Ni9HgTl2 (I4mm)
functional: DFT-PBE
remark: another spin order may be lower
magnetic moment: 1.93 μB/formula unit

Ag3ICl2 (Cmcm)
functional: r2SCAN+rVV10
magnetic moment: 0.00 μB/formula unit

Mg5CdS6 (P31m)
functional: DFT-r2SCAN
magnetic moment: 0.00 μB/formula unit

9R-barium ruthenate
functional: DFT-PBEsol
magnetic moment: 0.00 μB/formula unit

TiTaTe4 (P-31m)
functional: r2SCAN+rVV10
magnetic moment: 0.2 μB/formula unit

Cs2Cu2CrTe4 (C2/m)
functional: DFT-PBEsol
magnetic moment: 2.79 μB/formula unit

anatase-type tin dioxide (I41/amd)
functional: DFT-r2SCAN
magnetic moment: 0.00 μB/formula unit

Bi2CuO4 (P4/ncc)
functional: r2SCAN+U
magnetic moment: 0.00 μB/formula unit